{"compound": "half-Heusler ErPdSb", "method": "r2SCAN", "conventional cell volume [Å³]": 276.8, "number of atoms in the cell": 12, "volume per atom [Å³]": 23.07}
{"compound": "monoclinic Ga2SeSTe", "space_group": "Cc", "method": "LAK", "conventional cell volume (20 atoms) [Å³]": 575.8}
{"compound": "rhombohedral Na6O(O2)2", "space_group": "R3m", "method": "r2SCAN", "conventional cell volume (hexagonal axes, Z = 3) [Å³]": 428.3, "volume per atom [Å³]": 12.98}
{"compound": "triclinic BeAg2GeTe3S", "space_group": "P1", "method": "HSE06", "conventional cell volume [Å³]": 209.8, "number of formula units Z": 1}
{"compound": "vacancy-ordered double perovskite cesium zirconium bromide", "method": "PET-OMAD-S (machine-learned potential)", "conventional cell volume (36 atoms) [Å³]": 1256, "volume per atom [Å³]": 34.90}
{"compound": "orthorhombic Li2SrThO4", "space_group": "Pmc21", "method": "r2SCAN", "conventional cell volume (Z = 2) [Å³]": 231.8}
{"compound": "SrHOCl", "space_group": "P63mc", "method": "MACE-MPA-0 (machine-learned potential)", "conventional cell volume [Å³]": 154.9, "number of formula units Z": 2}
{"compound": "tetragonal SnGe4Se3Te2", "space_group": "I4mm", "method": "PET-MAD-S 1.6 (machine-learned potential)", "conventional cell volume [Å³]": 518.0, "number of formula units Z": 2}
{"compound": "tetragonal Ni2Si (dinickel silicide)", "space_group": "P4/nmm", "method": "r2SCAN+SOC", "conventional cell volume [Å³]": 67.43, "number of formula units Z": 2}
{"compound": "triclinic ordered Y2Se2.5S0.5", "space_group": "P-1", "method": "r2SCAN", "conventional cell volume (10 atoms) [Å³]": 282.3}
{"compound": "rhombohedral Al2PBi", "space_group": "R-3m", "method": "r2SCAN", "conventional cell volume (hexagonal axes, 12 atoms) [Å³]": 249.0}
{"compound": "cubic FeMn", "space_group": "Pm-3m", "method": "PBEsol", "conventional cell volume [Å³]": 21.55, "number of atoms in the cell": 2, "volume per atom [Å³]": 10.78}
{"compound": "monoclinic KTaI6", "space_group": "C2/m", "method": "r2SCAN+D3(BJ)", "conventional cell volume (16 atoms) [Å³]": 674.7}
{"compound": "tetragonal Er2FeGa8", "space_group": "P4/mmm", "method": "r2SCAN", "conventional cell volume [Å³]": 193.8, "number of formula units Z": 1}
{"compound": "orthorhombic Zr2Zn3In", "space_group": "Pmm2", "method": "AM05", "conventional cell volume [Å³]": 107.2, "number of atoms in the cell": 6}
{"compound": "cubic SrSiO3 (strontium metasilicate)", "space_group": "Pm-3m", "method": "r2SCAN+rVV10", "conventional cell volume [Å³]": 48.65, "number of atoms in the cell": 5, "volume per atom [Å³]": 9.730}